Simulation summary

Task: estimate the r2SCAN+rVV10 result for Cs2CeCl6 [#164].
Answer: net moment 0.00 μB per formula unit

Task: estimate the HSEsol result for vacancy-ordered double perovskite Rb2PdCl6 [Fm-3m].
Answer: magnetic moment 0.00 μB per formula unit

Q: What does r²SCAN give for TiV$_3$ [Cmcm]?
A: The total magnetic moment is 1.41 μB/formula unit.

Task: estimate the r2SCAN+rVV10 result for LiHg$_6$Os$_7$O$_{24}$ [P$\bar{1}$] (remark: the magnetic order is undecided).
Answer: magnetic moment per formula unit 1.05 μB

Q: What does LDA give for rutile VO2 [P42/mnm]?
A: The magnetic moment per formula unit is 0.97 μB.

Q: What does vdW-DF-cx give for BaMnPbAs [Imm2]?
A: The magnetic moment is 0.00 μB per formula unit.

Task: estimate the r²SCAN result for GdTaRu2 [Fm-3m] (remark: the magnetic order is undecided).
Answer: magnetic moment 6.99 μB per formula unit

Q: What does PBEsol give for CrIr6Pd [P4/mmm] (remark: doubtful)?
A: The net magnetic moment per formula unit is 0.30 μB.

Q: What does PBE give for NiGa$_2$S$_4$ [P$\bar{3}$m1]?
A: The net magnetic moment is 0.00 μB/formula unit.

Task: estimate the PBE+U result for Fe$_2$Pb$_2$O$_7$ [Ima2].
Answer: magnetic moment 0.45 μB/formula unit

Q: What does r²SCAN give for Ti3Al7 [Cmmm]?
A: The magnetic moment is 0.00 μB/formula unit.

Task: estimate the r2SCAN+U result for V2O3F3 [P1] (remark: the magnetic order is undecided).
Answer: net magnetic moment 1.00 μB per formula unit